DFT results

FePd2Se2 [Ibam, no. 72], uniaxial strain ∥ [010]: -2.4%, transverse dimensions constant / HSE / magnetic moment: 0.43 μB/atom
CoNi2Sr [R-3m, no. 166] / r²SCAN / shear modulus: 33.7 GPa / Young's modulus: 87.7 GPa / Poisson ratio: 0.30 / density: 5.90 g/cm³ / hydrostatic bulk modulus: 70.7 GPa / universal anisotropy index: 3.9
CdCs4F12Mg3 [R-3m, no. 166] / r²SCAN / shear modulus: 25.6 GPa / Young's modulus: 66.1 GPa / Poisson ratio: 0.29 / density: 4.72 g/cm³ / hydrostatic bulk modulus: 52.9 GPa / universal anisotropy index: 0.10
AsBePSn [Cc, no. 9] / r²SCAN / rms displacement along one axis at 298 K (Be): 0.095 Å / rms displacement along one axis at 298 K (Sn): 0.084 Å / rms displacement along one axis at 298 K (As): 0.082 Å / rms displacement along one axis at 298 K (P): 0.082 Å
Al2AsMnO8 [Cmmm, no. 65] / r2SCAN+U / vibrational free energy (50 K): 84 meV/atom / vibrational free energy (100 K): 84 meV/atom / vibrational free energy (200 K): 80 meV/atom / vibrational free energy (298 K): 70 meV/atom / vibrational free energy (600 K): 8 meV/atom / vibrational free energy (1000 K): -128 meV/atom
CoGe2 [C2/m, no. 12] / r²SCAN / mean interband ε2 from 800 to 2500 nm: 23
Ga9Ni13 [C2/m, no. 12] / r²SCAN / elastic constant (C11): 319 GPa / elastic constant (C12): 102 GPa / elastic constant (C13): 104 GPa / elastic constant (C22): 286 GPa / elastic constant (C23): 136 GPa / elastic constant (C33): 288 GPa
CdMg4S6Zn [P2/m, no. 10], under 8 GPa / HSE / calculated band gap: 2.58 eV
La2Rh4InGa3 [P-4m2] / r²SCAN / shear modulus: 29.8 GPa / Young's modulus: 82.6 GPa / Poisson ratio: 0.39 / density: 8.61 g/cm³ / hydrostatic bulk modulus: 121 GPa / universal anisotropy index: 0.19
ScTe4 [P4/mcc, no. 124] / GGA-PBEsol / bulk modulus: 30 GPa
AuBr7Rb2 [I4/mmm, no. 139] / DFT-LDA (remark: doubtful: it includes the strain energy of another functional's geometry) / formation energy: -1.06 eV/atom
B2CaO4 [Cc, no. 9] / HSE / calculated band gap: 7.75 eV
AsBi3Te4Y8 [R-3m, no. 166] / r2SCAN+rVV10 / states at the Fermi level per eV per atom of its element (Y 4d): 0.71 / states at the Fermi level per eV per atom of its element (Bi 6s): 0.004 / states at the Fermi level per eV per atom of its element (Bi 6p): 0.10 / states at the Fermi level per eV per atom of its element (As 4s): 0.007 / states at the Fermi level per eV per atom of its element (As 4p): 0.055 / states at the Fermi level per eV per atom of its element (Te 5s): 0.006
hexagonal InGaO3 [P63/mmc], Si on Ga's site, in the growth that favours it most / r2SCAN with HSE06 band edges / formation energy with Fermi level at valence band top (charge +1): -2.28 eV / formation energy with Fermi level at valence band top (charge 0): 0.97 eV
BF22K3Na4Si3 [Imm2, no. 44] / r²SCAN / largest electrons' part of the Pockels coefficient: 0.15 pm/V
Bi2CaO6Sc [R3, no. 146] / r²SCAN / nearest neighbours (Sc–O): 2.07 Å / nearest neighbours (Bi–O): 2.27 Å / nearest neighbours (Ca–O): 2.30 Å